First-principles data

Compound & Symmetry & Case & Method & Remark & Result \\
\hline
LiBr & - & Br migration by the vacancy mechanism, rock-salt, charge +1 & RPA+ on r2SCAN's orbitals & - & 1NN hop barrier (d = 3.87 Å) 0.73 eV \\
bixbyite Sc2O3 & - & migration of the Fe interstitial, singly positive, unpaired electrons: 3 & RPA+ on r2SCAN's orbitals & this method missed its lab check & migration energy E_m for 3D transport 1.29 eV \\
β-Si3N4 & P63/m & migration of the Ti interstitial, doubly positive, unpaired electrons: 2 & HSE06 hybrid DFT & - & migration energy barrier along the [0 0 1] direction 0.70 eV \\
anatase TiO2 & - & migration of the Cu interstitial, singly positive & CCSD(T) embedded in RPA+ & this method missed its lab check & migration energy E_m for 3D transport 0.68 eV \\
CaSc2O4 (calcium scandium oxide) & Pnma & V(Ca) migration, ion charge: 2, path: the easiest & HSE06 on a learned potential's paths & - & migration energy barrier 0.75 eV \\
ZnTe (zinc telluride) & - & migration of the Cl interstitial, singly positive & CCSD(T) embedded in RPA+ & The final single points moved r2SCAN's barrier by -0.15 eV, so it depends on the k-points, or on which electronic state a run finds; this method missed its lab check & migration energy E_m for 3D transport 0.55 eV \\
monoclinic HfO2 & - & V(Hf) migration, net charge -4 & CCSD(T) embedded in RPA+ & not checked against measurements & migration energy for a single jump over the second-shortest distance (3.42 Å) 3.21 eV \\
cubic Y2O3 & - & V(O) migration, ion charge: -2, path: the easiest & r2SCAN on a learned potential's paths & - & migration energy barrier 1.00 eV \\
zinc blende ZnS & F-43m & migration of the Ga interstitial, triply positive & HSE06 hybrid DFT & - & migration barrier for 3D percolation 2.14 eV \\
bixbyite In2O3 & - & migration of the W interstitial, net charge +6 & RPA+ on HSE06's orbitals & r2SCAN's barrier changed by -1.14 eV from the smaller supercell to the larger, so it may not be converged in the cell's size; In r2SCAN a form with the displaced host atom further from the guest, or the host further rearranged, lies up to 1.2 eV below the lowest compact form; r2SCAN's value in the smaller cell, where this and the later corrections are taken, differs from the larger cell's by 1.14 eV; this method missed its lab check & migration energy E_m for 3D transport 1.97 eV \\
GaN (gallium nitride) & - & migration of the La interstitial, triply positive & HSE06 hybrid DFT & In r2SCAN a form with the displaced host atom further from the guest, or the host further rearranged, lies up to 0.8 eV below the lowest compact form; In earlier runs, with structures that HSE06 relaxed itself, its barrier was 0.84 eV, so r2SCAN's may not suit this or the later methods; this method missed its lab check & barrier height for (0 0 1) in-plane migration 0.73 eV \\
AlN & - & Au migration by the interstitial mechanism, wurtzite, charge +1 & r2SCAN meta-GGA & this method missed its lab check & barrier height for (0 0 1) in-plane migration 1.15 eV \\
α-quartz SiO2 & P3221 & migration of the Pt interstitial, doubly positive & HSE06 hybrid DFT & - & migration energy barrier along the [0 0 1] direction 0.72 eV \\
ZnSe (zinc selenide) & - & migration of the As interstitial, singly positive & RPA+ on r2SCAN's orbitals & this method missed its lab check & migration energy E_m for 3D transport 0.72 eV \\
3C-SiC & - & migration of the Zn interstitial, doubly positive & CCSD(T) embedded in RPA+ & The region's orbitals weren't clearly set apart from the rest in both structures, so the two regions may not be alike; this method missed its lab check & migration energy E_m for 3D transport 1.97 eV \\
BN & - & Sn migration by the interstitial mechanism, zinc-blende, charge +2 & RPA+ on r2SCAN's orbitals & this method missed its lab check & migration energy E_m for 3D transport 7.05 eV \\
Ag & - & migration of the F interstitial & r2SCAN meta-GGA & - & migration barrier for 3D percolation 0.29 eV \\
Ni3Cu & Pm-3m & Ni migration by the interstitial mechanism, path: the easiest & r2SCAN on a learned potential's paths & - & migration energy barrier 0.15 eV \\
SiGe & F-43m & K migration by the interstitial mechanism, ordered zinc-blende, charge +1 & HSE06 hybrid DFT & - & migration barrier for 3D percolation 1.52 eV \\
θ-Al2O3 & - & migration of the Ar interstitial, net charge 0 & RPA+ on r2SCAN's orbitals & this method missed its lab check & diffusion barrier along [0 1 0] 0.36 eV \\
BAs & - & K migration by the interstitial mechanism, zinc-blende, charge +1 & CCSD(T) embedded in RPA+ & The region's orbitals weren't clearly set apart from the rest in both structures, so the two regions may not be alike; this method missed its lab check & migration energy E_m for 3D transport 1.31 eV \\
Hf2S (hafnium sulfide) & P63/mmc & V(S) migration, path: the easiest & r2SCAN on a learned potential's paths & - & migration energy barrier 3.02 eV \\
GaSb (gallium antimonide) & - & migration of the In interstitial, singly positive & HSE06 hybrid DFT & - & migration energy E_m for 3D transport 1.49 eV \\
α-quartz GeO2 & P3121 & Cl–vacancy pair moving on the O sublattice, singly positive & r2SCAN meta-GGA & - & migration energy barrier along the [0 0 1] direction 3.52 eV; energy of the highest saddle point for an impurity jump 3.52 eV; upper-bound estimate of the three-dimensional migration energy barrier 3.64 eV \\